tetragonal BaC2 in I4/mmm / BLYP / ΔEf -0.15 eV/atom; vs measured: formation enthalpy = -18 kcal/mol (298 K)
Cu1 Ga1 Y2 in P4/mmm, no. 123 / r2SCAN / CIELAB lightness L* 77 / a* value 3 / colour coordinate b* 2 / C*ab 4
F6 Na1 Rb2 Rh1 in Fm-3m, no. 225 / PBEsol / computed Eg 1.94 eV
Ba2 Sn1 Te3 in C2/m, no. 12 / r²SCAN+rVV10 / bulk elastic modulus 34 GPa
Gd2Mo2C3 in C2/m / r2SCAN / d ln M/d ln V 0.02 / bulk modulus of elasticity 155 GPa
CALYO (CaYAlO4) in I4mm, no. 107 / r2SCAN / largest electro-optic tensor element rij 2.80 pm/V / maximum electro-optic figure of merit n³r 21.5 pm/V / highest n³r normalized by the relative permittivity in the field direction 1.37 pm/V
Ag3 As1 K3 P1 in R3m, no. 160 / LDA / ΔEf -0.35 eV/atom
GaP/AlAs0.4375P0.5625 heterojunction, (001) orientation, at the in-plane lattice constant of AlP / HSE06+SOC / conduction band offset of AlAs0.4375P0.5625 with respect to GaP -0.506 eV / valence band offset of GaP with respect to AlAs0.4375P0.5625 0.276 eV / computed band gap of GaP 2.149 eV / computed band gap of AlAs0.4375P0.5625 1.919 eV
Pt5SnSi in P4/mmm, (001) surface, ending in PtSn over 2 Pt / r2SCAN / E_vac − EF 4.72 eV
Co1 Li4 O4 in P-1, no. 2 / r²SCAN+U / ΔE_hull 54 meV atom⁻¹ / D_calc 2.85 g/cc
InAlSe3 in P61 / r²SCAN+rVV10 / mean atomic volume 26.6 Å^3/atom
Al2 N5 Sc2 Y1 in R3m, no. 160, -1.5% biaxial strain in the (0001) plane / r2SCAN / softest optical mode frequency at q = 0 (negative if unstable) 114.2 cm⁻¹